First-principles data

## cubic perovskite caesium cadmium fluoride (No. 221)
MS-B86bl results
formation enthalpy: -2.30 eV/atom

## Rb2PuBr2Cl4 (No. 12)
r2SCAN+U results
formation enthalpy: -2.08 eV/atom

## LaCoSn5 (No. 123)
PBEsol results
formation enthalpy: -0.38 eV/atom

## C8H4I2O2 (C2/c)
rVV10 results
formation enthalpy: -0.14 eV/atom

## AlGaPSb (No. 6)
MS-B86bl results
remark: doubtful: it includes the strain energy of another functional's geometry
formation enthalpy: -0.28 eV/atom

## RbLiGd2S4 (Cmcm)
r2SCAN results
formation enthalpy: -2.10 eV/atom

## Sc2SiSe (P4/mmm)
r2SCAN results
formation enthalpy: -1.31 eV/atom

## SrCd11 (No. 141)
r2SCAN results
formation enthalpy: -0.17 eV/atom

## Li3Pd4Sb (I4/mmm)
r2SCAN results
formation enthalpy: -0.54 eV/atom

## K2BaZn2O4 (No. 12)
r2SCAN results
formation enthalpy: -1.78 eV/atom

## HgThN (P4/nmm)
r2SCAN results
formation enthalpy: -1.31 eV/atom

## PrSmS3 (No. 148)
r2SCAN+rVV10 results
formation enthalpy: -2.33 eV/atom

## TmMo2O7F (No. 13)
r2SCAN results
formation enthalpy: -2.74 eV/atom

## Ta6WMo5 (Immm)
r2SCAN results
formation enthalpy: -0.18 eV/atom

## HfFeRhIn (No. 111)
PBEsol results
formation enthalpy: -0.47 eV/atom

## Sr2AgGe2 (C2/m)
r2SCAN results
formation enthalpy: -0.58 eV/atom

## Y2CoCuAl4 (Amm2)
r2SCAN results
formation enthalpy: -0.52 eV/atom

## MgCo4ZnB4 (No. 13)
r2SCAN results
formation enthalpy: -0.18 eV/atom

## LiLaHf2N4 (No. 63), non-spin-polarized
r2SCAN results
formation enthalpy: -1.74 eV/atom

## SrCa5S6 (No. 12)
rev-vdW-DF2 results
remark: doubtful: it includes the strain energy of another functional's geometry
formation enthalpy: -2.32 eV/atom

## Mo4Ru6CoNi (No. 8)
r2SCAN+rVV10 results
remark: doubtful: it includes the strain energy of another functional's geometry
formation enthalpy: 0.16 eV/atom

## Cs2Tl3Bi (No. 15)
r2SCAN results
formation enthalpy: -0.28 eV/atom

## ZrTiPd (No. 107)
r2SCAN results
formation enthalpy: -0.45 eV/atom

## BaU2O6 (No. 60)
r2SCAN+U results
formation enthalpy: -3.48 eV/atom

## MnRhPdPt (Pmmm)
r2SCAN results
formation enthalpy: -0.34 eV/atom

## AgMgRuF6 (P-31c)
r2SCAN results
formation enthalpy: -2.33 eV/atom

## EuIrSiN (P4/nmm)
r2SCAN results
formation enthalpy: -1.25 eV/atom

## vacancy-ordered double perovskite cesium hexaiodotellurate(IV)
revPBE+D3 results
formation enthalpy: -0.83 eV/atom

## Mg2ZnTe3 (No. 9)
r2SCAN results
formation enthalpy: -0.88 eV/atom

## BeCo2Si (No. 123)
LDA results
formation enthalpy: -0.64 eV/atom

## Ir5GaAl4 (P4/mmm)
LAK results
remark: doubtful: it includes the strain energy of another functional's geometry
formation enthalpy: -0.95 eV/atom

## Sr2ScBiO6 (No. 14)
SevenNet-0 (machine-learned potential) results
formation enthalpy: -2.47 eV/atom